DFT (r2SCAN) run on FeGa3 IMC finished: relative formation volume = -10.42 %, formation energy relative to the pure elements = -39.76 kJ/mol, ΔE vs. competing phases = -15.20 kJ/mol, modulus of elasticity in tension = 187.100 GPa, K = 118.3 GPa, shear modulus = 75.7 GPa
DFT (r2SCAN) run on PtSO4 (#84) finished: phonon entropy Sph(50 K) = 10.8 J/(mol K), phonon entropy Sph(100 K) = 30.6 J/(mol K), phonon entropy Sph(200 K) = 69.0 J/(mol K), phonon entropy Sph(298 K) = 102.0 J/(mol K), phonon entropy Sph(600 K) = 181.2 J/(mol K), phonon entropy Sph(1000 K) = 250.2 J/(mol K)
DFT (r2SCAN) run on non-crystalline Fe–Si–B (68 at.% Fe, 18 at.% Si and 14 at.% B) (remark: a learned potential made the glass) finished: vibrational entropy at 300 K = 2.92 k_B per atom, ZPE = 49.2 meV atom⁻¹
PBEsol+DMFT run on Ti3IrAgIn3 (#174) finished: Sommerfeld coefficient = 13.304 mJ/(mol K²)
r2SCAN+rVV10 run on Ba6GaI5 (#12) finished: energy above hull (E_hull) = 0.0 meV atom⁻¹, cohesion energy = 3.42 eV/atom, N(EF) = 0.42 per eV per atom, bare Sommerfeld coefficient = 11.9 mJ/(mol K²), crystallographic density Dx = 4.95 g/cm3, E_form (SOC) = -1.441 eV/atom
DFT (r2SCAN) run on MnNiPtGa (F-43m) finished: energy above hull (E_hull) = 68 meV atom⁻¹, cohesion energy = 4.61 eV/atom, N(EF) = 0.67 per eV per atom, bare Sommerfeld coefficient = 6.36 mJ/(mol K²), crystallographic density Dx = 11.6 g/cm3, E_form (SOC) = -0.502 eV/atom
DFT (r2SCAN) run on TiNb2Si2 (#127) finished: energy above hull (E_hull) = 0.0 meV atom⁻¹, cohesion energy = 6.19 eV/atom, N(EF) = 0.24 per eV per atom, bare Sommerfeld coefficient = 2.85 mJ/(mol K²), crystallographic density Dx = 6.20 g/cm3
DFT (r2SCAN) run on Sr2YMnS5 (#36) finished: constant-volume heat capacity (Cv, 50 K) = 65.7 J/(mol K), constant-volume heat capacity (Cv, 100 K) = 137.7 J/(mol K), constant-volume heat capacity (Cv, 200 K) = 193.5 J/(mol K), constant-volume heat capacity (Cv, 298 K) = 208.8 J/(mol K), constant-volume heat capacity (Cv, 600 K) = 220.5 J/(mol K), constant-volume heat capacity (Cv, 1000 K) = 223.2 J/(mol K)